Task: estimate the hybrid DFT (HSE06) result for Ga₂GeNa₂S₆ in Fdd2.
Answer: cell volume 2124 Å³ and number of atoms in the cell 88

Q: What does DFT (r2SCAN) give for Fe in Fm3̄m (remark: doubtful)?
A: The cell volume is 39.71 Å³ and the number of atoms in the cell is 4.

Task: estimate the TPSS result for BO₃Y in Pm3̄m.
Answer: cell volume (Z = 1) 41.69 Å³ and volume per atom 8.339 Å³

Q: What does DFT (r2SCAN) give for Ni₅Pt in P4/mmm?
A: The cell volume is 68.94 Å³ and the number of atoms in the cell is 6.

Task: estimate the DFT-PBE result for Al₂As₄BIn in P3m1.
Answer: cell volume (8 atoms) 180.2 Å³ and volume per atom 22.53 Å³

Task: estimate the DFT (r2SCAN) result for Co₂La₃Sn₇ in Cmmm.
Answer: cell volume 593.5 Å³, number of atoms in the cell 24 and volume per atom 24.73 Å³

Task: estimate the DFT-PBEsol result for N₃Nb₅V in Cm.
Answer: cell volume 229.0 Å³, number of atoms in the cell 18 and volume per atom 12.72 Å³

Q: What does MACE-MPA-0 (machine-learned potential) give for Mn₃Ta₂V in P6₃/mmc?
A: The cell volume (12 atoms) is 162.8 Å³.

Q: What does DFT (r2SCAN) give for Y₃CHSe₂ in P6₃/mmc?
A: The cell volume (Z = 2) is 262.6 Å³ and the volume per atom is 18.76 Å³.

Q: What does DFT-PBEsol give for Ge₄Si₃Sn in P4̄m2?
A: The cell volume is 184.3 Å³ and the number of formula units Z is 1.

Q: What does r2SCAN+rVV10 give for K2LiGaBi2 in Ibam?
A: The cell volume (Z = 4) is 750.5 Å³.

Q: What does PET-OMat-S (machine-learned potential) give for CoHfSi₂Zr in I4̄m2?
A: The cell volume is 165.4 Å³ and the number of atoms in the cell is 10.

Q: What does r2SCANh give for N₂SrZn₂ in I4₁/amd?
A: The cell volume is 324.2 Å³ and the number of formula units Z is 4.

Q: What does PET-MAD-S 1.6 (machine-learned potential) give for CdSb₂ in P3̄m1?
A: The cell volume (Z = 1) is 84.10 Å³.

Q: What does r2SCAN+rVV10 give for SbTeTm in P4/nmm?
A: The cell volume (6 atoms) is 161.7 Å³ and the volume per atom is 26.95 Å³.

Task: estimate the DFT (r2SCAN) result for BaP₂Ru₂ in I4/mmm.
Answer: cell volume 199.2 Å³, number of formula units Z 2 and volume per atom 19.92 Å³